First-principles data

| Formula | Symmetry | Method | Result |
|---|---|---|---|
| BaZnF6 | R-3m | DFT-HSE06 | maximum absolute site-projected moment within Zn spheres 0.43 Bohr magnetons; maximum absolute site-projected moment within F spheres 0.25 Bohr magnetons |
| LiIrCl6 | C2 | DFT-HSE06 | maximum absolute site-projected moment within Ir spheres 0.99 Bohr magnetons; maximum absolute site-projected moment within Cl spheres 0.11 Bohr magnetons |
| LiMgZnF6 | No. 102 | DFT-HSE06 | maximum absolute site-projected moment within Zn spheres 0.30 Bohr magnetons; maximum absolute site-projected moment within F spheres 0.20 Bohr magnetons |
| C6H14Cl5MoN2O2 | P-1 | DFT-HSE06 | maximum absolute site-projected moment within Mo spheres 0.40 Bohr magnetons |
| CsNi(SeO4)2 | No. 148 | DFT-HSE06 | maximum absolute site-projected moment within Ni spheres 0.95 Bohr magnetons |
| BiNiB3O7 | No. 39 | DFT-HSE06 | maximum absolute site-projected moment within Ni spheres 1.70 Bohr magnetons |
| Ba3ZrV2O9 | No. 5 | DFT-HSE06 | maximum absolute site-projected moment within V spheres 0.75 Bohr magnetons |
| MgCoTeO6 | No. 163 | DFT-HSE06 | maximum absolute site-projected moment within Co spheres 0.97 Bohr magnetons |
| AcRuO4Cl | No. 12 | DFT-HSE06 | maximum absolute site-projected moment within Ru spheres 0.79 Bohr magnetons; maximum absolute site-projected moment within O spheres 0.19 Bohr magnetons |
| CsK2TiBr6 | P1 | DFT-HSE06 | maximum absolute site-projected moment within Ti spheres 0.88 Bohr magnetons |
| Tl2FeF6 | No. 2 | DFT-HSE06 | maximum absolute site-projected moment within Fe spheres 4.08 Bohr magnetons; maximum absolute site-projected moment within Tl spheres 0.16 Bohr magnetons |
| Pd3SnO6 | No. 65 | DFT-HSE06 | maximum absolute site-projected moment within Pd spheres 0.70 Bohr magnetons |
| Ag2CuFeO4 | P2/m | DFT-HSE06 | maximum absolute site-projected moment within Fe spheres 4.04 Bohr magnetons; maximum absolute site-projected moment within Cu spheres 1.06 Bohr magnetons; maximum absolute site-projected moment within O spheres 0.38 Bohr magnetons |
| Cu2FeCl6 | No. 2 | DFT-HSE06 | maximum absolute site-projected moment within Fe spheres 3.93 Bohr magnetons; maximum absolute site-projected moment within Cu spheres 0.47 Bohr magnetons; maximum absolute site-projected moment within Cl spheres 0.15 Bohr magnetons |
| BaLaCoNbO6 | No. 1 | DFT-HSE06 | maximum absolute site-projected moment within Co spheres 2.64 Bohr magnetons |
| AlTaVO6 | P42nm | DFT-HSE06 | maximum absolute site-projected moment within V spheres 0.81 Bohr magnetons |